{"formula": "HgMg2S3", "sg": "P3m1", "xc": "DFT (LDA)", "direction-averaged hole mass m_h (harmonic mean) [m0]": 0.347}
{"formula": "monoclinic Mg2VO3", "sg": "C2/m, monoclinic", "xc": "DFT-r2SCAN", "computed band-gap energy [eV]": 2.21}
{"formula": "orthorhombic Li3(NH2)2Br", "sg": "Immm, orthorhombic", "xc": "HSE06+D3", "net magnetization [μ_B/atom]": 0.00}
{"formula": "Al5PAs4", "sg": "R3m", "xc": "DFT-r2SCAN", "direction-averaged hole mass m_h (harmonic mean) [m0]": 0.307}
{"formula": "rhombohedral Rb2Mn2O3(TeO3)2", "sg": "R3m, rhombohedral", "xc": "r2SCAN+U", "computed direct gap E_g^dir [eV]": 2.21}
{"formula": "triclinic K3Na3(NO2)Br5", "sg": "P1, triclinic", "xc": "DFT-r2SCAN", "highest zone-centre vibrational wavenumber excluding the longitudinal-optical (LO) shift [1/cm]": 1359, "wavenumber of the most intense infrared absorption band [1/cm]": 1277, "ratio of strongest-line to total infrared intensity (I_max/I_tot) [%]": 48, "maximum IR mode intensity [km/mol per formula unit]": 1037, "total IR intensity per unit volume [km/mol per Å³]": 5.84}
{"formula": "rhombohedral NiMn2WO6", "sg": "R3, rhombohedral", "xc": "DFT-PBE", "calculated density [g/cc]": 6.71, "E_hull (compound itself excluded from the hull) [meV/atom]": 158, "cohesive energy (E_coh) [eV per atom]": 5.50}
{"formula": "tetragonal BNO4", "sg": "I-4, tetragonal", "xc": "PET-OMAD-S (machine-learned potential)", "C44 [GPa]": 125.3, "Poisson's ratio (Voigt–Reuss–Hill average)": 0.165, "v_L (polycrystal) [km s⁻¹]": 9.317, "transverse acoustic velocity v_T in polycrystalline form [km s⁻¹]": 5.904, "elastic Debye temperature θ_D [K]": 963.3}